Computed values

1. triclinic Bi2CsBr7 (space group No. 2): r2SCAN+rVV10 shear modulus 7 GPa, modulus of elasticity 18 GPa
2. Sr2BiAlS5 (space group Cmc21): r2SCAN with spin–orbit coupling thermopower S (undoped, T = 900 K) -143 uV/K
3. cubic Hf6ScN8 (space group No. 225): r2SCAN Sc–N nearest-neighbor distance 2.17 Å, Hf–N nearest-neighbor distance 2.24 Å
4. rhombohedral HfS2 (space group No. 166), 2D sheet, 4-layer: PET-OMat-S+D3(BJ) (machine-learned potential) cleavage energy Ecl 0.43 J/m^2